Simulation summary

formula; space group; case; method; (S²σ/τ)_max at room temperature [×10¹⁰ W/(m K² s)]; (S²σ/τ)_max at T = 600 K [×10¹⁰ W/(m K² s)]; (S²σ/τ)_max at T = 900 K [×10¹⁰ W/(m K² s)]
Mg3Nb2O8; Cmce, no. 64; conduction-band electrons; r2SCAN + spin-orbit coupling; 8.0; 12; 12